Calculated properties

formula, symmetry, case, theory, remark, ε(0), experiment
Sr₃Al₂As₄, "C2/c, No. 15", "biaxial ε∥ = -0.75%, (100) plane", PBEsol, doubtful, 17.2, -
Sr2GeSe4, Ama2, "-2.25% biaxial strain in the (001) plane, other dimensions held", r2SCAN, -, 10.8, -
MgAl₆O₁₀, "Cm, No. 8", -, r2SCAN, -, 8.4, "Mg0.4Al2.4O4 (alloy, spinel, Fd-3m): static permittivity = 7.5 (ceramic, microwave frequency)"
HfP₂Se₆, "R3, No. 146", -, r2SCAN and r2SCAN+rVV10, -, 9.9, -
SrNi₄O₈, "R3̄m, No. 166", -, "r2SCAN+U, with HSE06's ε∞", -, 10.0, -
BaRaCaTeO6, F-43m, -, r2SCAN, -, 16.3, -
Zn4S3Te, Cm, -, PBEsol, doubtful, 9.9, -
Rb₂SeBr₄, "I4/mmm, No. 139", "biaxial ε∥ = +1%, (110) plane", SG4, -, 7.2, -